{"formula": "ReMoB₂", "sg": "I4̄m2", "case": "1/1 superlattice", "xc": "PBEsol+DMFT", "electronic specific heat coefficient [mJ/(mol K²)]": 4.096}